DFT results

Crystal  Space group  Case  Functional  Remark  Result
β-Mn-type Mo<sub>3</sub>Al<sub>2</sub>C  -  -  r2SCAN  -  states at the Fermi level 0.61 per eV per atom
CsAg<sub>2</sub>TaS<sub>4</sub>  Ama2  -  r2SCAN+rVV10  -  electron density of states mass 5.9 m_e; effective density of conduction states at 300 K 3.6e+20 per cm³; distance to the next conduction band 0.00 eV; hole mass 1.8 m_e; hole density of states mass 5.4 m_e; effective density of valence states at 300 K 3.2e+20 per cm³
MgV<sub>2</sub>Ir<sub>3</sub>Sb<sub>3</sub>  Cc  121Sb Mössbauer spectroscopy  r2SCAN  -  mean isomer shift against InSb 2.83 mm/s
TiW2NbC4  Pmm2  -  HSE06  -  volume 10.3 Å³ per atom
Nb2O2(Se2O5)(SeO3)2  Pc  neutral O vacancy, site 2a at 0.68 0.25 0.96, O-rich  r2SCAN  -  formation energy 1.89 eV
Nb<sub>4</sub>FeP(001) surface  P4/mcc  terminated by a half layer of FeP over 4 Nb  r2SCAN  -  tensile surface stress averaged over directions 2.2 N/m
Ta<sub>3</sub>SiN  Cmcm  -  r2SCAN  -  volume 13.9 Å³ per atom
RhPd<sub>2</sub>In<sub>3</sub>  P4/mmm  -  SG4  -  volume 16.8 Å³ per atom
FePSe  P2<sub>1</sub>/c  for T = 300 K  r2SCAN  -  median free path (heat carriers) 89 nm; median speed (heat carriers) 3.9 km/s; median lifetime (heat carriers) 21 ps
CsLiMnTe<sub>2</sub>  I-4m2  -  PET-OMat-S (machine-learned potential)  not the ground state  volume 33.5 Å³ per atom
Mg<sub>5</sub>Au<sub>6</sub>Ga  Immm  -  r2SCAN  -  interband ε2 (0.5 eV) 99; interband ε2 (0.75 eV) 52; interband ε2 (1 eV) 38; interband ε2 (1.25 eV) 37; interband ε2 (1.5 eV) 37; interband ε2 (2 eV) 16
K<sub>10</sub>SrSi<sub>12</sub>  I-43m  -  r2SCAN  -  field gradient Vzz (Sr) 0.00 ×10²¹ V/m²; field gradient Vzz (Si) -3.43 ×10²¹ V/m²; field gradient's asymmetry (Si) 0.54
Ta<sub>3</sub>Co  P4/mmm  -  PET-OMat-S (machine-learned potential)  -  shear modulus (Hill average) 44.38 GPa; Young's modulus (Hill average) 123.9 GPa; elastic constant C11 240.6 GPa; elastic constant C12 193.6 GPa; elastic constant C13 168.8 GPa; elastic constant C33 241.8 GPa
tetragonal BaTiO<sub>3</sub>  P4mm  O self-interstitial (O<sub>i</sub>)  DD-RSH-CAM  By its imaginary polar vibration the perfect crystal would distort at 0 K, and these numbers are for the undistorted form  zero phonon line (electron capture at charge +1) 3.03 eV; relaxation energy (electron capture at charge +1) 1.31 eV; mean phonon energy (electron capture at charge +1) 118 meV; lower bound on the Huang Rhys factor (electron capture at charge +1) 11.1; classical barrier to nonradiative capture (electron capture at charge +1) 0.56 eV; emission peak if radiative (electron capture at charge +1) 1.72 eV
RhSi  P2<sub>1</sub>/c  -  PBE0  -  theoretical least direct gap 1.43 eV
AlInSi2S6  P312  -  LMBJ  -  electron effective mass 0.34 electron masses
CsTaS3  Pnma  -  r2SCAN+rVV10  -  hole mass (along c) 1.8 m_e; hole mass (along b) 1.9 m_e; hole mass (along a) 11 m_e
CsVMoO<sub>6</sub>  P3  -  r2SCAN shifted to the HSE06 gap  -  onset of direct absorption at 1 per μm 4.37 eV; theoretical onset above band gap 0.11 eV; onset of direct absorption at 10 per μm 4.50 eV; direct absorption at 589 nm 0.00 per μm; efficiency of an ideal solar cell 0.5 μm thick by direct absorption 0.0 %
Ti<sub>4</sub>CoIr  P4/mmm  -  r2SCAN  -  log moment slope with log volume 2.36; hydrostatic bulk modulus 163 GPa
YZr<sub>2</sub>Te<sub>3</sub>  P-6m2  -  r2SCAN+rVV10  -  density 7.06 g/cm³; energy above competing phases 52 meV/atom; cohesive energy 5.18 eV/atom; states at Fermi level 0.19 per eV per atom
haydeeite (Cu<sub>3</sub>Mg(OH)<sub>6</sub>Cl<sub>2</sub>)  -  -  r2SCAN+U+rVV10  -  formation energy -1.25 eV per atom
Fe<sub>19</sub>Si<sub>12</sub>O<sub>48</sub>  P-1  -  r2SCAN  -  shear modulus 63 GPa; Young's modulus 164 GPa
Ag<sub>2</sub>SiF<sub>6</sub>  C2/m  -  r2SCAN  -  highest polar longitudinal frequency 794 cm-1
SrRuCdH6  Cm  -  DD-PBE0  -  theoretical smallest direct gap 4.048 eV